{"compound": "Ti2W5", "space_group": "Fmmm", "method": "EAM (force field)", "V/N [Å³ per atom]": 16.4}
{"compound": "frohbergite (iron ditelluride)", "observed": "a = 5.26 Å (ε, oP6, on the paper's own axes)", "method": "r2SCANh", "unit-cell parameter a [Å]": 5.235, "lattice parameter b [Å]": 6.253, "cell length c [Å]": 3.884}
{"compound": "C21H15NO3", "space_group": "P-1", "method": "r2SCAN+rVV10", "distance to the convex hull [meV per atom]": 198, "energy of cohesion [eV/atom]": 5.39, "mass density [g/cm^3]": 1.48}
{"compound": "Hg2Zn3Se4Te", "space_group": "R3m", "system": "(0001) plane strained biaxially by +1%, remaining dimensions unchanged", "method": "SevenNet-l3i5+D3(BJ) (machine-learned potential)", "lowest optical-branch frequency at the BZ center (negative for an imaginary mode) [cm^-1]": 17.85}
{"compound": "aluminum-nitrogen-oxygen glass (42.9 at.% Al, 14.3 at.% N and 42.9 at.% O)", "system": "point defect Al_i, arithmetic mean over sites", "method": "HSE", "remark": "this method failed its lab check in oxides; a learned potential made the glass", "charge-state transition level (3+/2+) referenced to the VBM [eV]": 3.13, "charge-state transition level (3+/2+) under the CBM [eV]": 1.44, "charge-state transition level (2+/+) referenced to the VBM [eV]": 2.85, "charge-state transition level (2+/+) under the CBM [eV]": 1.72, "charge-state transition level (3+/+) referenced to the VBM [eV]": 2.99, "charge-state transition level (3+/+) under the CBM [eV]": 1.58}
{"compound": "hexagonal gallium nitride", "system": "(N_i + H_i) complex", "method": "HSE", "net spin magnetic moment m_s at defect charge +2 [μB]": 0, "net spin magnetic moment m_s at defect charge +1 [μB]": 1, "net spin magnetic moment m_s at defect charge 0 [μB]": 0}
{"compound": "Pd2ScTe3", "space_group": "P-3m1", "method": "MACE-MPA-0 (machine-learned potential)", "remark": "without LO-TO splitting", "highest-frequency Γ mode without LO–TO splitting [cm^-1]": 182}
{"compound": "LaGeF", "space_group": "Cmcm", "method": "r²SCAN", "La 5d projected DOS at the Fermi level (states/eV per La atom)": 0.37, "La 4f projected DOS at the Fermi level (states/eV per La atom)": 0.072, "Ge 4s projected DOS at the Fermi level (states/eV per Ge atom)": 0.003, "Ge 4p projected DOS at the Fermi level (states/eV per Ge atom)": 0.097, "F 2p projected DOS at the Fermi level (states/eV per F atom)": 0.014}
{"compound": "Sb–Te–S glass (21 at.% Sb, 14 at.% Te and 65 at.% S)", "method": "r2SCAN+rVV10", "ρ [g/cm^3]": 3.830, "average bond length [Å]": 2.428}
{"compound": "Cs4AgSb2Cl12", "space_group": "R-3m", "method": "r2SCAN+rVV10", "CIELAB lightness L*": 37, "colour parameter a*": -2, "CIE 1976 b* coordinate": -9, "C*_ab": 9}
{"compound": "TiGeVO6", "space_group": "P42nm", "system": "(210) face, 3 O termination above TiGeV, from the bulk band edges", "method": "r2SCAN+U", "surface ionization potential (IP) [eV]": 7.04}
{"compound": "W2ReC3", "space_group": "R32", "system": "(12-32) face", "method": "r²SCAN", "γ_surf [J/m²]": 4.00}
{"compound": "MgV3(SO4)6", "space_group": "P1", "method": "r2SCAN+U", "magnetisation μ_0M [T]": 0.13}
{"compound": "Ba3P3O10Br", "space_group": "P212121", "method": "r2SCAN+SOC", "energy separation of the spin-split valence bands [meV]": 8, "spin-splitting parameter α of the valence band [eV Å]": 0.05, "conduction-band spin splitting Δ_c [meV]": 0.00}
{"compound": "Pt2AuZn4", "space_group": "Cmmm", "system": "(110) face, Zn termination above Zn and Pt", "method": "r²SCAN", "work function [eV]": 4.06}
{"compound": "Mg5NiAg", "space_group": "P4/mmm", "method": "r²SCAN", "product of resistivity and electron mean free path along the least favourable axis [×10⁻¹⁶ Ω m²]": 10.1}
{"compound": "B-Si-O-N glass (cation ratio B:Si = 51:49, N/(N+O) = 0.3)", "method": "r2SCAN+rVV10", "remark": "a learned potential made the glass", "glass-limit thermal conductivity at 300 K from Cahill's formula [W/m·K]": 1.1, "Cahill-Pohl lower limit to the thermal conductivity at high T [W/m·K]": 1.4, "longitudinal sound velocity v_l [km/s]": 6.29, "transverse sound velocity v_t [km/s]": 3.60}
{"compound": "Sr8Sb5S", "space_group": "I-4", "system": "121Sb Mössbauer resonance", "method": "r2SCAN+rVV10", "average isomer shift relative to InSb [mm/s]": 1.21}
{"compound": "Cs2Rb3InI6", "space_group": "C2/m", "method": "r2SCAN+rVV10", "distance to the convex hull [meV per atom]": 36, "energy of cohesion [eV/atom]": 2.79, "mass density [g/cm^3]": 3.88, "ΔH_f (incl. SOC) [eV/atom]": -1.493}
{"compound": "K3ScPu2S6", "space_group": "C2/m", "method": "r2SCAN+rVV10", "distance to the convex hull [meV per atom]": 11, "energy of cohesion [eV/atom]": 4.73, "mass density [g/cm^3]": 4.58, "ΔH_f (incl. SOC) [eV/atom]": -1.978}
{"compound": "Pr5Bi4Te", "space_group": "R-3m", "method": "r²SCAN", "median-to-maximum ratio of the plasma frequencies along the three principal axes": 1, "flat-surface solar absorptance [%]": 60, "visible light transmission (VLT) at 10 nm film thickness [%]": 34, "−ε′/ε″ (633 nm)": 0.00, "R at 633 nm [%]": 39, "variation of reflectance R with polarisation at 633 nm [points]": 0}
{"compound": "Fe4N(100) [Pm-3m] deposited on Sb2S3(100) [Pnma]", "method": "r2SCAN+rVV10", "remark": "this method failed a lab check: work of separation", "work of separation W_sep [J/m²]": 2.44}
{"compound": "RuZn13", "space_group": "C2/m", "method": "r²SCAN", "absorption cross section per particle volume (C_abs/V) for a small sphere immersed in water, 400 to 700 nm [μm²/μm³]": 9.0, "absorption cross section per particle volume (C_abs/V) for a small sphere immersed in water, 700 to 1350 nm [μm²/μm³]": 4.0}
{"compound": "TaRhSn", "space_group": "F-43m", "system": "at 600 K", "method": "r²SCAN", "cubic-to-harmonic force ratio in percent at classical thermal displacements": 17, "% of heat-carrying phonon scattering from 4ph processes": 6, "coherence contribution to lattice thermal conductivity in percent": 1}
{"compound": "Co3Ge4", "space_group": "C2/m", "method": "r²SCAN", "V/N [Å³ per atom]": 14.0}
{"compound": "MgAg6Al2", "space_group": "P42/mnm", "method": "r²SCAN", "Ag–Al nearest-neighbor distance [Å]": 2.74, "Mg–Ag nearest-neighbor distance [Å]": 2.76}
{"compound": "alpha-Al2O3", "space_group": "R-3c", "system": "B on O's site, in the growth that favours it most", "method": "r2SCAN with HSE06 band edges", "remark": "further charges may be stable", "defect formation energy at mid-gap [eV]": 5.31}
{"compound": "RaNiOsO6", "space_group": "P312", "method": "HSE", "computed energy gap [eV]": 1.38}
{"compound": "SiAsH6F", "space_group": "R3m", "method": "HSE06+BSE", "E_b^exc of the direct-exciton ground state [eV]": 1.112, "lowest bright exciton energy [eV]": 5.015, "BSE refractive index at 589 nm": 1.773}
{"compound": "AgCdVO4", "space_group": "Cmcm", "method": "r²SCAN", "ΔH_f [eV/atom]": -1.76}
{"compound": "Hf2Zr2Pb3B3", "space_group": "P3m1", "method": "r²SCAN", "ΔH_f [eV/atom]": -0.50}
{"compound": "BaGa2I4", "space_group": "C2/m", "method": "r2SCAN+rVV10", "m_e* (DOS) [m₀]": 0.54, "effective density of states in the conduction band at 300 K [cm⁻³]": 9.9e+18, "CB1–CB2 separation [eV]": 0.47, "m_h* [m₀]": 1.6, "density of states effective mass of holes [m₀]": 5.5, "valence band effective density of states N_v at 300 K [cm⁻³]": 3.3e+20}